Formula & Symmetry & System & Theory & Result \\
\hline
orthorhombic Sr$_{4}$Hg$_{3}$Ga & Pmm2, No. 25 & - & DFT-r2SCAN & D(E) averaged from about 0.2 eV below to about 0.2 eV above E$_{F}$ 0.858 states/eV per atom; Hill shear modulus 9.20 GPa; Hill Young's modulus E$_{H}$ 25.00 GPa; Poisson's ratio (Hill) 0.358; v$_{L}$ (polycrystal) 2.535 km/s; speed of sound (shear waves, polycrystal) 1.192 km/s \\
trigonal Ti$_{3}$SbO$_{2}$ & P-3m1, No. 164 & under 9 GPa & LDA+U & D(E) averaged from about 0.2 eV below to about 0.2 eV above E$_{F}$ 0.772 states/eV per atom \\
tetragonal Hf$_{2}$NbTe$_{2}$ & I4/mmm, No. 139 & - & vdW-DF2 & D(E) averaged from about 0.2 eV below to about 0.2 eV above E$_{F}$ 0.577 states/eV per atom \\
trigonal barium disilicide & - & - & DFT-PBEsol & D(E) averaged from about 0.2 eV below to about 0.2 eV above E$_{F}$ 0.375 states/eV per atom; mean magnitude of the group velocity on the Fermi surface 5.743 10⁵ m/s; Hill shear modulus 39.79 GPa; Hill Young's modulus E$_{H}$ 97.10 GPa; elastic stiffness constant C$_{11}$ 120.0 GPa; elastic stiffness constant C$_{12}$ 37.13 GPa \\